Calculated properties

MgZrIrTl in F-43m by DFT-PBEsol (remark: doubtful) => average high-frequency dielectric constant 22.46, mean κ_lat (T = 300 K) 3.400 W/(m K), direction-averaged lattice contribution to the thermal conductivity at 300 K with every element isotopically pure 3.414 W/(m K), long-wavelength refractive index n∞ averaged over polarisation directions 4.739
AuInTeSe in P1 by DFT-r2SCAN (remark: doubtful) => average high-frequency dielectric constant 8.855, long-wavelength refractive index n∞ averaged over polarisation directions 2.976
Fr3CsAt4 in Im-3m by r2SCAN+D3(BJ)-ATM => average high-frequency dielectric constant 3.544, long-wavelength refractive index n∞ averaged over polarisation directions 1.883, Δn (ne − no) 0.000
Cs2LaBiSe4 in P2/m by r2SCAN+D4 => average high-frequency dielectric constant 6.121, long-wavelength refractive index n∞ averaged over polarisation directions 2.474